Simulation summary

[HSE06] Sr3PtP4 (space group Immm): calculated band gap with spin-orbit coupling = 0.00 eV
[r2SCAN] CsS4TlY2 (space group P-6m2, #187), in the unit cell of CsY2TlSe4: lowest optical phonon at the zone centre (negative if imaginary) = 25.29 cm⁻¹
[r²SCAN+U] Co2O3 (space group R-3c): bulk over shear modulus = 1.60, longitudinal sound speed = 8.82 km/s, transverse sound speed = 5.15 km/s, mean sound speed = 5.71 km/s, Debye temperature = 834 K, minimum lattice thermal conductivity = 2.6 W/(m K)
[r2SCAN] AuLiP2 (space group C2/m, #12): formation energy = -0.41 eV per atom
[HSE06] AgAsCoO4 (space group I-4, #82): calculated band gap = 2.75 eV
[r²SCAN+rVV10] lead zirconate (001) grown on silver aluminate (10-10): work of separation = 0.92 J/m², shortest distance across = 2.17 Å, interface dipole = -0.03 eV
[r²SCAN+rVV10] Fr4RhO4 (space group C2/m): volume = 25.4 Å³ per atom
[r²SCAN+U] MnO2Te (space group R-3m, #166): unscreened plasma energy of free electrons = 4.23 eV, lowest plasmon = 14.76 eV, plasmonic quality −ε1/ε2 at 633 nm = 1.3, sunlight absorbed by an opaque piece = 38 %, mean interband ε2 from 800 to 2500 nm = 30
[HSE06] Ge, F_i–Sb_Ge center: net spin moment (charge 0) = 0 μB
[r²SCAN+SOC] CaSn2S3 (space group I4/mmm) (remark: The undoped crystal's own electrons and holes change the coefficient by 10 μV/K or more up to 10¹⁹ per cm³ at 600 K and up to 10¹⁹ at 900 K, and the second set's often at heavier doping and lower temperature too. Those values hang on the gap, and on giving electrons and holes the same relaxation time. r2SCAN usually makes a gap too narrow. HSE06 gives these bands a gap of 0.47 eV): undoped conductivity over relaxation time (a, 300 K) = 0.015 ×10¹⁸ per Ω m s, undoped conductivity over relaxation time (a, 600 K) = 0.76 ×10¹⁸ per Ω m s, undoped conductivity over relaxation time (a, 900 K) = 3.4 ×10¹⁸ per Ω m s, undoped conductivity over relaxation time (c, 300 K) = 0.0010 ×10¹⁸ per Ω m s, undoped conductivity over relaxation time (c, 600 K) = 0.045 ×10¹⁸ per Ω m s, undoped conductivity over relaxation time (c, 900 K) = 0.18 ×10¹⁸ per Ω m s
[r²SCAN+rVV10] NaMg2(SO3)2(OH)·H2O (space group P-1, #2): volume = 10.8 Å³ per atom
[r2SCAN] Zn2GaAsO6 (space group C2/c): electronic permittivity = 3.94, ionic permittivity = 7.99, refractive index = 1.98, birefringence = 0.068, reflectance below the gap = 0.109, electronic polarisability = 12.4 Å³ per formula unit
[r²SCAN+rVV10 with HSE06 band edges] Cu2CdSnTeSe3 (space group Cm), N on Te's site, in the growth that favours it most: formation energy with Fermi level at valence band top (charge 0) = 3.16 eV, formation energy with Fermi level at valence band top (charge -1) = 3.20 eV
[r2SCAN] Hf2PdSb3 (space group P-4m2): bulk modulus = 110 GPa
[r2SCAN] NaHF2 (space group Pnnm), at 300 K: lattice thermal conductivity within one 100 nm grain (b) = 3.6 W/(m K), lattice thermal conductivity within one 100 nm grain (c) = 4.9 W/(m K)
[r2SCAN] AlBaBiO4 (space group P21/m, #11), 300 K: frequency below which heat is carried in 100 nm grains (50%) = 50 cm-1, frequency below which heat is carried in 100 nm grains (90%) = 445 cm-1
[HSE06+SOC] P2S6Zn2 (space group C2/m, #12), electrons in the conduction band: Seebeck coefficient at 300 K (doping 1e+18 per cm³) = -359 μV/K, Seebeck coefficient at 300 K (doping 1e+19 per cm³) = -174 μV/K, Seebeck coefficient at 300 K (doping 1e+20 per cm³) = -56 μV/K, Seebeck coefficient at 300 K (doping 1e+21 per cm³) = -72 μV/K
[r2SCAN] FeMn3P4 (space group Pm, #6): nearest neighbours (Mn–P) = 2.23 Å, nearest neighbours (Fe–P) = 2.24 Å
[r²SCAN+rVV10] ClHIPa (space group R3m, #160): interband ε2 (3 eV) = 0.54, interband ε2 (5 eV) = 3.5
[PBEsol] triclinic Mg2O7V2, [010] axis strained by +1%, remaining dimensions unchanged (remark: doubtful): mean electron effective mass = 4.79 electron masses
[r²SCAN with HSE06 band edges] CdSe4Zn3 (space group P-43m, #215), point defect Se_Cd, optimal growth conditions for forming the defect (remark: further charges may be stable): formation energy with Fermi level at valence band top (charge +2) = 0.72 eV, formation energy with Fermi level at valence band top (charge +1) = 1.01 eV, formation energy with Fermi level at valence band top (charge 0) = 1.67 eV, formation energy with Fermi level at valence band top (charge -1) = 3.52 eV, formation energy with Fermi level at valence band top (charge -2) = 5.26 eV
[r²SCAN+rVV10] Ba5Bi6Sr5 (space group Amm2, #38): states at Fermi level with spin-orbit coupling = 0.003 per eV per atom
[r2SCAN] C15b Cu4MgSn: plasma energy = 4.3 eV, root mean square Fermi speed = 0.83 ×10⁶ m/s, coupling weighted logarithmic mean phonon energy = 13 meV, coupling weighted root mean square phonon energy = 17 meV, lambda times mean square phonon energy = 40 meV², phonon energy below which half of lambda lies = 13 meV
[r²SCAN+rVV10] In2Se3 (space group R-3c, #167), 600 K: frequency below which heat is carried in 100 nm grains (50%) = 43 cm-1, frequency below which heat is carried in 100 nm grains (90%) = 121 cm-1
[r2SCAN] GaCr4Se8 (space group F-43m): volume = 21.7 Å³ per atom
[r2SCAN] Ag4Ge3SnSr2 (space group P-4m2, #115): calculated band gap with spin-orbit coupling = 0.00 eV
[r²SCAN+rVV10] Fddd TiGe2(111) on R-3m Tl2O(0001) (remark: this method failed a lab check: work of separation): work of separation = 0.43 J/m²
[r2SCAN] KMnO8Tc2 (space group P-3m1, #164): site moments (Mn) = 3.92 μB, site moments (Tc) = -0.11 μB
[LDA] LaTi2Ge4 (space group I4/mmm): formation energy = -0.57 eV per atom
[r²SCAN with HSE06 band edges] Li7O6Ta (space group R3, #146), point defect Li_i (remark: further charges may be stable): zero phonon line (hole capture at charge 0) = 4.68 eV, relaxation energy (hole capture at charge 0) = 1.19 eV, mean phonon energy (hole capture at charge 0) = 85 meV, lower bound on the Huang Rhys factor (hole capture at charge 0) = 13.9, classical barrier to nonradiative capture (hole capture at charge 0) = 2.57 eV, emission peak if radiative (hole capture at charge 0) = 3.49 eV
[r2SCAN] B12EuNa (space group Fm-3m, #225): nearest neighbours (B–B) = 1.66 Å, nearest neighbours (Eu–B) = 3.05 Å, nearest neighbours (Na–B) = 3.05 Å
[r2SCAN] AgNiSc2 (space group P4/mmm, #123): field gradient's asymmetry (Ag) = 0.00